{"compound": "copper cobalt tin selenide", "space_group": "#82", "method": "r2SCAN shifted to the HSE06 gap", "n⊥c (λ = 589 nm)": 3.66, "refractive index at 589 nm for light polarized along c": 3.48}
{"compound": "Pd4Al3", "space_group": "#71", "method": "PET-OMat-S (machine-learned potential)", "V/N [Å³ per atom]": 15.0}
{"compound": "RbHgClF2", "space_group": "P4/mmm", "method": "r2SCAN", "energy above the hull (EAH) [meV per atom]": 61, "cohesive energy (E_coh) [eV/atom]": 2.72, "ρ [g/cc]": 5.41, "formation enthalpy with spin-orbit coupling [eV/atom]": -1.857}
{"compound": "Ag3HfCl8", "space_group": "C222", "method": "r2SCAN+rVV10", "Ag 4d projected DOS at the Fermi level (states/eV per Ag atom)": 0.63, "Hf 5d projected DOS at the Fermi level (states/eV per Hf atom)": 0.039, "Cl 3p projected DOS at the Fermi level (states/eV per Cl atom)": 0.29}
{"compound": "Hf2TaInC", "space_group": "#123", "method": "r2SCAN", "lowest zone-centre optic mode frequency (negative when imaginary) [cm-1]": 74.10}
{"compound": "MnCo3", "space_group": "#194", "method": "PBEsol+DMFT", "largest long-lived d-shell local moment in the paramagnetic state [μ_B]": 2.715, "largest instantaneous d-shell moment m_inst [μ_B]": 3.167}
{"compound": "NbCoNiZn", "space_group": "#216", "method": "r2SCAN", "logarithmic volume derivative of the magnetic moment": 0.39, "bulk modulus under hydrostatic loading [GPa]": 189}
{"compound": "LaAgOSe", "space_group": "#129", "method": "PBEsol", "lowest zone-centre optic mode frequency (negative when imaginary) [cm-1]": 46.72}
{"compound": "bixbyite In2O3", "space_group": "Ia-3", "system": "Ga on In's site next to N on O's site", "method": "HSE06", "remark": "the host may rearrange around Ga_In–N_O(+4); shallow levels aren't counted", "highest stable charge state [e]": 4}
{"compound": "CaSiP2", "space_group": "#122", "method": "r2SCAN", "remark": "has imaginary modes", "minimum phonon frequency (negative if imaginary) [cm-1]": -69, "max. phonon frequency [cm-1]": 543, "maximum ωLO(Γ) [cm-1]": 543}
{"compound": "BaSr2Np3N8", "space_group": "R3m", "method": "r2SCAN", "heat of formation [eV/atom]": -1.24}
{"compound": "molybdenum(IV) telluride", "space_group": "#187", "method": "r2SCAN+rVV10", "max. phonon frequency [cm-1]": 294, "centroid of the phonon DOS [cm-1]": 159, "Debye temperature from the first moment of the phonon density of states [K]": 304, "maximum phonon gap width Δω_max [cm-1]": 52, "zero-point energy [meV per atom]": 29.5, "cv at 298 K [J g⁻¹ K⁻¹]": 0.201}
{"compound": "Ag3SbBr2Cl6", "space_group": "C2/m", "method": "r2SCAN+rVV10", "theoretical direct band gap with SOC [eV]": 0.45}
{"compound": "IrTe6Br3", "space_group": "#167", "system": "at 300 K", "method": "r2SCAN+rVV10", "median group velocity of heat-carrying phonons along the direction of highest thermal conductivity [km/s]": 1.3, "median relaxation time τ of the heat carriers in the direction of maximum thermal conductivity [ps]": 5.7}
{"compound": "Hf2ZrNi (001) surface", "space_group": "#62", "system": "8.6 Å film", "method": "r2SCAN", "mean density of states in a window of roughly ±0.2 eV centred on EF [states/eV per atom]": 0.959}
{"compound": "Ag2In3Sn2 (110) surface", "space_group": "#12", "system": "8.4 Å film", "method": "r2SCAN", "remark": "doubtful: the cells may differ in a second way, such as a distortion that only some of them made, so their differences needn't come from the stated change", "surface energy per unit area [J/m²]": 0.35}
{"compound": "Gd4Au2O9", "space_group": "#60", "method": "r2SCAN", "electron band mass [m_e]": 1.50}
{"compound": "NiPd2Zn3 (103) surface", "space_group": "#123", "system": "NiPd2Zn3 termination above NiPd2Zn3", "method": "r2SCAN", "surface energy per unit area [J/m²]": 1.43}
{"compound": "Co3PdMn4", "space_group": "Im-3m", "system": "on the lattice of Co3NiMn4", "method": "HSE06", "mean density of states in a window of roughly ±0.2 eV centred on EF [states/eV per atom]": 0.690, "degree of spin polarisation around EF [%]": -66.42, "highest spin moment of any atom [μ_B]": 3.892}
{"compound": "Ta4Co7Ag", "space_group": "#166", "system": "-3% uniaxial strain along [1-100], other dimensions held", "method": "HSE06", "theoretical electronic band gap [eV]": 0.00}
{"compound": "Cmc21 Zn2PN3(100) on Cmcm Ta3N5(110)", "method": "r2SCAN+rVV10", "W_sep [J/m²]": 1.54, "minimum interfacial distance [angstrom]": 1.98, "potential step due to the interface dipole [eV]": -0.0256}
{"compound": "hafnium(IV) sulfide", "space_group": "#166", "method": "r2SCAN+rVV10", "gravimetric heat capacity (T = 300 K) [J g⁻¹ K⁻¹]": 0.280}
{"compound": "Ce5Si3", "space_group": "#140", "method": "r2SCAN", "V/N [Å³ per atom]": 25.0}
{"compound": "SrPdGa", "space_group": "P-62m", "method": "AM05", "V/N [Å³ per atom]": 21.6}
{"compound": "BaCoTeO6", "space_group": "#5", "method": "r2SCAN+U", "theoretical lowest direct bandgap [eV]": 1.91, "theoretical band gap including spin-orbit coupling [eV]": 1.90}
{"compound": "I4/mmm In(110)/Pm-3m CuAu3(110) interface, fit 4", "method": "r2SCAN+rVV10", "W_sep [J/m²]": 2.38, "minimum interfacial distance [angstrom]": 2.72, "ΔΦ (In relative to CuAu3) [eV]": -0.747}
{"compound": "austinite (calcium zinc arsenate hydroxide)", "method": "r2SCAN", "elastic constant C44 [GPa]": 46.2, "elastic constant C55 [GPa]": 42.0, "elastic constant C66 [GPa]": 43.0}
{"compound": "La8Bi3SbTe4", "space_group": "R-3m", "method": "r2SCAN+rVV10", "R at λ = 450 nm [%]": 34, "R at λ = 550 nm [%]": 31, "R at λ = 633 nm [%]": 30, "R at λ = 650 nm [%]": 29}
{"compound": "vanadium digermanide", "space_group": "#139", "system": "+5.4% shear strain between [001] and [110]", "method": "AM05", "remark": "without LO-TO splitting", "top zone-centre optical mode [cm-1]": 266}
{"compound": "LaScCu2As4", "space_group": "#99", "method": "r2SCAN", "bare plasma frequency ωpl [eV]": 5.01, "square root of the mean-square Fermi velocity [×10⁵ m/s]": 9.48, "electrical resistivity times electron MFP [×10⁻¹⁶ Ω m²]": 20.8, "minimum unscreened plasma frequency [eV]": 1.13, "highest plasma frequency ωp in any direction [eV]": 6.09, "ρλ product along the best axis [×10⁻¹⁶ Ω m²]": 14.2}
{"compound": "Ca2MgAl3", "space_group": "#166", "method": "r2SCAN", "bulk resistivity times mean free path along the axis where the product is largest [×10⁻¹⁶ Ω m²]": 15.2}
{"compound": "Sc(ClO4)2(OH)·H2O", "space_group": "#14", "method": "r2SCAN with spin–orbit coupling", "spin-orbit-induced spin splitting in the valence band [meV]": 0.00, "spin-splitting parameter α of the valence band [eV Å]": 0.00, "conduction-band spin splitting [meV]": 0.00, "SOC-induced spin-splitting parameter α (conduction band) [eV Å]": 0.00}